| Formula | Symmetry | Functional | Result |
|---|---|---|---|
| Rb2KHgF6 | No. 2 | HSE06 | magnitude of the largest Hg magnetic moment within atomic spheres 0.37 Bohr magnetons; magnitude of the largest F magnetic moment within atomic spheres 0.17 Bohr magnetons |
| MnIn2F6 | No. 2 | HSE06 | magnitude of the largest Mn magnetic moment within atomic spheres 4.17 Bohr magnetons |
| K2NiSnO4 | C2 | HSE06 | magnitude of the largest Ni magnetic moment within atomic spheres 1.66 Bohr magnetons |
| CsCoF4 | No. 2 | HSE06 | magnitude of the largest Co magnetic moment within atomic spheres 3.11 Bohr magnetons; magnitude of the largest F magnetic moment within atomic spheres 0.19 Bohr magnetons |
| Cs2LaNp3O12 | No. 166 | HSE06 | magnitude of the largest Np magnetic moment within atomic spheres 0.92 Bohr magnetons |
| NbVO4 | No. 14 | HSE06 | magnitude of the largest V magnetic moment within atomic spheres 1.48 Bohr magnetons |
| Cs2VF6 | No. 63 | HSE06 | magnitude of the largest V magnetic moment within atomic spheres 0.76 Bohr magnetons |
| V6O7F5 | No. 1 | HSE06 | magnitude of the largest V magnetic moment within atomic spheres 1.54 Bohr magnetons |